With r2SCAN meta-GGA, we obtain for AgPdO$_2$ (space group Pmmm, No. 47) a visible light transmission (VLT) through a 10 nm film of 65 %, a hyperbolic bandwidth of 0.49 eV and a mean imaginary part of the interband dielectric function from 800 to 2500 nm of 5.3. With r2SCAN meta-GGA, we obtain for AgSe$_3$ (space group I4/mmm, No. 139) a visible light transmission (VLT) through a 10 nm film of 42 % and a mean imaginary part of the interband dielectric function from 800 to 2500 nm of 43. With r2SCAN meta-GGA, we obtain for KH$_2$C$_{10}$O$_8$S$_4$ (space group P$\bar{1}$, No. 2) a visible light transmission (VLT) through a 10 nm film of 78 %, a hyperbolic bandwidth of 0.54 eV and a mean imaginary part of the interband dielectric function from 800 to 2500 nm of 0.03. With r2SCAN meta-GGA, we obtain for Y$_2$MgZr$_3$N$_6$ (space group C2/m, No. 12) a visible light transmission (VLT) through a 10 nm film of 92 %, a hyperbolic bandwidth of 0.00 eV and a mean imaginary part of the interband dielectric function from 800 to 2500 nm of 5.5. Calculations on CaY$_4$Se$_5$ (space group I4/m, No. 87) with r2SCAN meta-GGA yield a visible light transmission (VLT) through a 10 nm film of 84 %, a hyperbolic bandwidth of 0.00 eV and a mean imaginary part of the interband dielectric function from 800 to 2500 nm of 8.7. With r2SCAN meta-GGA, we obtain for La$_4$IrPtAu$_2$ (space group P2/m, No. 10) a visible light transmission (VLT) through a 10 nm film of 50 %, a hyperbolic bandwidth of 0.00 eV and a mean imaginary part of the interband dielectric function from 800 to 2500 nm of 27.